Calculated properties

spinel CdAl2O4 (space group Fd-3m) was studied in LDA, where its cell volume V (56 atoms) equals 576.9 Å³ and its volume per atom equals 10.30 Å³. Within GFN1-xTB (tight binding), GeSiC2 (space group R3m) is found to have a cell volume V (hexagonal axes, 12 atoms) of 146.5 Å³. BaCaZn2Sn2 (space group P-3m1) was studied in BEEF-vdW, where its cell volume V equals 172.6 Å³, its number of atoms in the cell equals 6 and its volume per atom equals 28.76 Å³. Ag2SnS2Se (space group Cmc2_1) was studied in PBEsol, where its cell volume V equals 591.7 Å³ and its number of atoms in the cell equals 24. AlB3N2P2 (space group P3m1) was studied in PBE+D3(BJ), where its cell volume V (8 atoms) equals 84.99 Å³. Within HSE06, CaCuGe (space group P4/nmm) is found to have a cell volume V of 122.0 Å³ and a number of atoms in the cell of 6. Li2AgP (space group P6_3/mmc) was studied in r²SCAN+rVV10, where its cell volume V (8 atoms) equals 122.9 Å³ and its volume per atom equals 15.36 Å³. Within r²SCAN, Li4YAs2 (space group R-3m) is found to have a cell volume V (hexagonal axes, Z = 3) of 355.5 Å³. Within r²SCAN+rVV10, CsPbPSe4 (space group Pnma) is found to have a cell volume V of 870.2 Å³ and a number of formula units Z of 4. Within r²SCAN, La3Pt8Ga3 (space group C2/m) is found to have a cell volume V of 547.7 Å³, a number of formula units Z of 2 and a volume per atom of 19.56 Å³. K2TeI2Cl4 (space group I4/m) was studied in r²SCAN+rVV10, where its cell volume V (Z = 2) equals 592.0 Å³. Within PET-OMat-S+D3(BJ) (machine-learned potential), ZnGeN2 (space group R3m) is found to have a cell volume V (hexagonal axes) of 139.8 Å³ and a number of atoms in the cell of 12. Within r²SCAN, PaPt6B2 (space group R-3m) is found to have a cell volume V (hexagonal axes, Z = 3) of 415.5 Å³. Within r²SCAN, Mn24Co5 (space group C2) is found to have a cell volume V (58 atoms) of 774.9 Å³. Within PBEsol, TaV2Ru3Co3Pt3 (space group P-1) is found to have a cell volume V of 156.6 Å³ and a number of formula units Z of 1. Within PET-MAD-S 1.6 (machine-learned potential), YPd (space group Cmcm) is found to have a cell volume V (8 atoms) of 179.6 Å³.